DFT results

Within PBEsol+DMFT, Mn$_6$CN$_2$ in P-31m, #162 is found to have a Sommerfeld coefficient γ of 135.18 mJ/(mol K²). BaRuAs in P4/nmm, #129 was studied in PBEsol+DMFT, where its Sommerfeld coefficient γ equals 5.544 mJ/(mol K²). FeZn$_2$Al$_6$ in P-62m, #189 was studied in PBEsol+DMFT, where its Sommerfeld coefficient γ equals 11.799 mJ/(mol K²). Within PBEsol+DMFT, ScRh$_3$B$_2$ in P6/mmm, #191 is found to have a Sommerfeld coefficient γ of 5.928 mJ/(mol K²). Within PBEsol+DMFT, HfFe$_2$Al in Fm-3m, #225 (ε = +2% along [110], all other strain components zero) is found to have a Sommerfeld coefficient γ of 26.664 mJ/(mol K²). CrMoCo$_8$ in P4/m, #83 was studied in PBEsol+DMFT, where its Sommerfeld coefficient γ equals 110.4 mJ/(mol K²). Within PBEsol+DMFT, Al$_4$Co in Cmmm, #65 is found to have a Sommerfeld coefficient γ of 3.630 mJ/(mol K²). Within PBEsol+DMFT, Sc3TiSn2N2 in P3m1 is found to have a Sommerfeld coefficient γ of 8.096 mJ/(mol K²).